LDA predicts that GdCd4O(BO3)3 in Cm (remark: in its own antiferromagnetic order) has a net magnetic moment of 0.00 μB/formula unit. r2SCAN predicts that aluminum molybdenum oxide (Al2MoO6) in P42/mnm has a net magnetic moment of 0.00 μB/formula unit. r2SCAN+rVV10 gives Ge2 Se5 Si3 in C2 a net magnetic moment of 0.00 μB/formula unit. r2SCAN+U predicts that aluminum titanium rhenium oxide (AlTiReO6) in Cmmm has a net magnetic moment of 0.00 μB/formula unit.